DFT results

With PET-OMAD-S (machine-learned potential), we obtain for GaAl3Sb4 (P-4m2) a volume of the unit cell of 231.9 Å³ and a number of atoms in the cell of 8.

Calculations on Sr2MgSe3 (P-3m1) with PET-OMAD-S (machine-learned potential) yield a volume of the unit cell (Z = 1) of 157.8 Å³.